DFT results

DFT-r2SCAN run on CrO₂ in Pbcn, No. 60 finished: net magnetic moment = 0.67 μB/atom; vs experiment: CrO2 (P42/mnm): saturation moment per atom 0.677 μB (extrapolated to 0 K)
DFT-r2SCAN run on NaLi2LuP2 in P-3m1 finished: net magnetic moment = 0.00 μB/atom
DFT-r2SCAN run on GdCu₆O₈I in Fm3̄m, No. 225 finished: net magnetic moment = 0.19 μB/atom
DFT-PBE run on CsMnO4 in I41/amd finished: net magnetic moment = 0.00 μB/atom
r2SCAN+rVV10 run on pyrite-type PtBi₂ finished: net magnetic moment = 0.00 μB/atom
DFT-r2SCAN run on Sr₃GaP₃ in Cmce, No. 64 finished: net magnetic moment = 0.00 μB/atom
DFT-r2SCAN run on FePd(CN)₂ in R3̄m, No. 166 finished: net magnetic moment = 0.00 μB/atom
DFT-r2SCAN run on CaSc₂O₄ in Pnma, No. 62 finished: net magnetic moment = 0.00 μB/atom
r2SCAN+rVV10 run on TiO(C₂O₄) in Imm2, No. 44 finished: net magnetic moment = 0.00 μB/atom
DFT-r2SCAN run on CaVHO₂ in I4/mcm, No. 140 finished: net magnetic moment = 0.00 μB/atom
r2SCAN+rVV10 run on CaBiI₃ in C2/m, No. 12 finished: net magnetic moment = 0.00 μB/atom
DFT-r2SCAN run on CsRb(N3)2 in P4/m finished: net magnetic moment = 0.00 μB/atom